Formula; Space group; Theory; Result
tetragonal AlGeNi₂; No. 123; r²SCAN; "volume of the conventional unit cell 47.64 Å³; number of atoms in the cell 4"
orthorhombic Hg₃MgTe₄; No. 38; r²SCAN; "unit cell volume 561.0 Å³; number of formula units Z 2"
trigonal O₆SSrZr; No. 149; r²SCAN; "cell volume 118.0 Å³; number of formula units Z 1"
hexagonal Mn₃Sn; No. 194; GGA-PBEsol; "unit cell volume 106.0 Å³; number of formula units Z 2; volume per atom 13.24 Å³"
rhombohedral CdPbS₂; No. 166; GGA-PBEsol; "volume of the unit cell (hexagonal axes) 270.5 Å³; number of formula units Z 3"
L12 Ir₃Ti; -; MACE-MPA-0 (machine-learned potential); cell volume (4 atoms) 58.45 Å³
rhombohedral Hf₄In₃O₁₂; No. 146; r²SCAN; "cell volume V (hexagonal axes, 57 atoms) 703.4 Å³; volume per atom 12.34 Å³"
hexagonal AgCNb₂; No. 194; r²SCAN; "cell volume V 121.5 Å³; number of atoms in the cell 8"
tetragonal ordered CaS₀.₅Te₀.₅; No. 123; GGA-PBEsol; "volume of the unit cell 108.1 Å³; number of atoms in the cell 4; volume per atom 27.02 Å³"
Na2Ni3S4; P1; r²SCAN; conventional cell volume (Z = 1) 160.3 Å³
ZrTi3Si4; Pmmm; GGA-PBEsol; "unit cell volume 119.8 Å³; number of atoms in the cell 8"
trigonal Mo₂S₃Se₃V; No. 156; PBE+D3(BJ); "volume of the conventional unit cell 162.7 Å³; number of atoms in the cell 9; volume per atom 18.08 Å³"
trigonal CdHg₃Se₈Zn₄; No. 156; LDA; "conventional cell volume 396.8 Å³; number of formula units Z 1"
monoclinic AlFe₂Zr₂; No. 12; WC; "unit cell volume 158.1 Å³; number of formula units Z 2; volume per atom 15.81 Å³"
monoclinic Ag₂CdS₂SeSnTe; No. 8; GGA-PBEsol; "cell volume V 426.3 Å³; number of atoms in the cell 16"
tetragonal Mo₄PdSi₅; No. 123; r²SCAN+SOC; "unit cell volume 139.2 Å³; number of formula units Z 1"